compound & symmetry & theory & result \\
\hline
tetragonal Au$_{2}$AgGe & No. 123 & r²SCAN & field gradient Vzz (Ag) 2.67 ×10²¹ V/m²; field gradient's asymmetry (Ag) 0.00; field gradient Vzz (Ge) -5.27 ×10²¹ V/m²; field gradient's asymmetry (Ge) 0.00; quadrupole coupling size (Ge) 25.0 MHz; highest NQR line (Ge) 4.16 MHz \\
AgTa4S8 & Pm & r2SCAN+rVV10 & field gradient Vzz (Ag) -11.0 ×10²¹ V/m²; field gradient's asymmetry (Ag) 0.17 \\